DFT results

Formula, Space group, Functional, Remark, Magnetic moment [μB/formula unit]
NaLuS2, "R-3m, #166", DFT (r2SCAN), -, 0.00
VPtS4, "P2/m, #10", DFT-PBE, another spin order may be lower, 1.12
Be35RhO36, "P3m1, #156", DFT (r2SCAN), -, 0.00
NaScTi2O6, "R3, #146", PBE0, -, 0.00
cubic Ni4N, -, optB88-vdW+SOC, -, 1.23
Gd2YNiPt2Sn3, "Amm2, #38", DFT (r2SCAN), -, 0.00
Hf5H4S2, I4/mmm, DFT (r2SCAN), -, 0.00
CrP2O7, "P21/c, #14", r2SCAN+U, -, 2.0
La5Cr3P, "P63/mcm, #193", DFT-PBE, another spin order may be lower, 11.62
CdNiPd2O6, "Cmmm, #65", r2SCAN+U, -, 0.00
Ra2LaOsO6, "Fm-3m, #225", r2SCAN+rVV10, other calculations of this phase find no net moment, 3.0
VNbO4, Cmmm, hybrid DFT (HSE06), other calculations of this phase find no net moment, 2.00